Computed values

Ga2SeS2 (Imm2, orthorhombic)
functional: r2SCAN
G: 23.5 GPa
elastic modulus (E): 58.0 GPa
Poisson's ratio ν: 0.23
density: 4.09 g cm⁻³
bulk modulus of elasticity: 35.2 GPa
A^U: 1.5

NiRhSi4 (R-3m)
functional: r2SCAN
G: 51.2 GPa
elastic modulus (E): 140 GPa
Poisson's ratio ν: 0.36
density: 5.43 g cm⁻³
bulk modulus of elasticity: 172 GPa
A^U: 1.2

Hf2Pd3Zn (P4mm, tetragonal)
functional: r2SCAN
G: 56.7 GPa
elastic modulus (E): 152 GPa
Poisson's ratio ν: 0.34
density: 12.2 g cm⁻³
bulk modulus of elasticity: 160 GPa
A^U: 1.8

Li2CdZnGa6As8 (Pmm2, orthorhombic)
functional: r2SCAN+rVV10
G: 45 GPa
elastic modulus (E): 111 GPa